We ran DFT (PBEsol) on rhombohedral ZnMgLi2N2 (space group R3m) (shear strain of +3% between the [11-20] and [1-100] directions) (remark: without LO-TO splitting) and found that its top zone-centre optical mode is 552 cm⁻¹. We ran r²SCAN+rVV10 on Cs2Mn3Te4 (space group Ibam) (remark: without LO-TO splitting) and found that its top zone-centre optical mode is 212 cm⁻¹. When orthorhombic Mo3Ta2 (space group Fmmm) is calculated with DFT (PBEsol) (remark: without LO-TO splitting), the top zone-centre optical mode is 257 cm⁻¹. We ran MACE-MPA-0 (machine-learned potential) on cubic SnRhMnTi (space group F-43m) (fixed TiMnRhGe cell) (remark: without LO-TO splitting) and found that its top zone-centre optical mode is 288 cm⁻¹. We ran DFT (PBEsol) on RhNiHg2 (space group P4/mmm) (on the lattice of RhNiZn2) (remark: without LO-TO splitting) and found that its top zone-centre optical mode is 333 cm⁻¹. When ZrTiSi2 (space group Pmn21) is calculated with PET-MAD-S 1.6 (machine-learned potential) (remark: without LO-TO splitting), the top zone-centre optical mode is 419 cm⁻¹. When rhombohedral ZnCs4P2 (space group R-3m) (biaxially strained by +0.8% in the (0001) plane) is calculated with DFT (PBEsol) (remark: without LO-TO splitting), the top zone-centre optical mode is 409 cm⁻¹. When tetragonal CuIr2Ta (space group I4/mmm) (biaxially strained by -0.8% in the (001) plane) is calculated with PET-MAD-S 1.6 (machine-learned potential) (remark: without LO-TO splitting), the top zone-centre optical mode is 185 cm⁻¹. When orthorhombic CoMo2B2 (space group Immm) (biaxially strained by +0.5% in the (001) plane) is calculated with DFT (PBEsol) (remark: without LO-TO splitting), the top zone-centre optical mode is 631 cm⁻¹. When tetragonal RuZnCaSi2 (space group I-4m2) is calculated with DFT (r2SCAN) (remark: without LO-TO splitting), the top zone-centre optical mode is 388 cm⁻¹. We ran r²SCAN+rVV10 on monoclinic As2P (space group Cm) (remark: without LO-TO splitting) and found that its top zone-centre optical mode is 384 cm⁻¹. When YFeSi (space group P4/nmm) is calculated with DFT (r2SCAN) (remark: without LO-TO splitting), the top zone-centre optical mode is 335 cm⁻¹.